Calculated properties

r²SCAN gives rhombohedral Li2Pb2Te3 (R-3m) (carriers: holes, per-atom: 0.1) a r2SCAN Tc for p-type doping of 0.1 holes per atom of 3.1 K, a r2SCAN-based critical temperature for superconductivity in anisotropic theory under p-type doping of 0.1 holes per atom of 3.5 K, an electron-phonon coupling strength calculated with r2SCAN at a hole concentration of 0.1 per atom of 0.76 and an ω_log (r2SCAN, 0.1 holes/atom) of 7.1 meV.
r²SCAN gives tetragonal AgGaGeSiP4 (I-4) (carriers: holes, per-atom: 0.1) a r2SCAN Tc for p-type doping of 0.1 holes per atom of 1.8 K, a r2SCAN-based critical temperature for superconductivity in anisotropic theory under p-type doping of 0.1 holes per atom of 1.9 K, an electron-phonon coupling strength calculated with r2SCAN at a hole concentration of 0.1 per atom of 0.51 and an ω_log (r2SCAN, 0.1 holes/atom) of 14.6 meV.